{"formula": "SrMgAg5", "sg": "I-4m2", "case": "+1.5% uniaxial strain along [001]", "xc": "optB88-vdW", "density of states within about 0.2 eV of the Fermi level [states/eV per atom]": 0.383}